DFT results

## trigonal molybdenum sulfide selenide (MoSeS) (space group P$\bar{3}$m1)
r2SCAN+D4 results
net magnetization: 0.00 Bohr magnetons per atom